formula, symmetry, system, functional, remark, result
calcite lutetium borate, R-3c, for T = 300 K, r²SCAN, -, lattice thermal conductivity (kL) 8.9 W/(m·K); κL (isotopically pure) 9.0 W/(m·K); lattice thermal conductivity κL for 100 nm grains 5.3 W/(m·K); lattice heat diffusivity 3.7 mm²/s; volumetric specific heat at constant volume 2.40 MJ/(m³ K); anharmonic phonon linewidth as a percentage of phonon frequency (weighted by heat capacity) 1.7
LiRa3Zr5Ta3O21, Cmc2_1, -, r²SCAN, -, calculated band gap 3.66 eV
MgZn2WN4, I-42m, -, r²SCAN, -, largest electro-optic tensor element rij 2.59 pm/V; maximum electro-optic figure of merit n³r 36.0 pm/V; highest n³r normalized by the relative permittivity in the field direction 3.18 pm/V
GdNiSi2, Cmcm, -, r²SCAN, -, interband contribution to ε2 at 3 eV 13; interband contribution to ε2 at 5 eV 9.6
LaMgTe2, Amm2, -, r2SCAN+rVV10, "metallic, and in good metals electrons carry most of the heat", Pugh's ductility index (B/G) 1.82; speed of sound (longitudinal) 3.73 km/s; transverse elastic wave velocity vt 2.10 km/s; average speed of sound 2.34 km/s; Debye temperature TD 223 K; lower limit of lattice thermal conductivity 0.45 W/(m·K)
Eu3AuO6, P-1, -, r2SCAN shifted to the HSE06 gap, -, "n (λ = 589 nm, E at 30° to a) 2.12; 589 nm refractive index for polarization 21° off the c-axis 2.35; n (λ = 589 nm, E at 16° to b) 2.44"
NZP-type BaZr4(PO4)6, -, holes, HSE06 with spin–orbit coupling, "The holes are so heavy that they may hop rather than move in bands, which the calculation assumes", Seebeck coefficient at 600 K and a carrier concentration of 1e+18 cm⁻³ 826 uV/K; Seebeck coefficient at 600 K and a carrier concentration of 1e+19 cm⁻³ 628 uV/K; Seebeck coefficient at 600 K and a carrier concentration of 1e+20 cm⁻³ 430 uV/K; Seebeck coefficient at 600 K and a carrier concentration of 1e+21 cm⁻³ 231 uV/K
LaMo2Si2C, P4/mmm, -, "r2SCAN+DMFT at 600 K with a fixed double counting, paramagnetic", -, energy gap from paramagnetic DMFT 0.0 eV; mass renormalisation factor within DMFT 1.10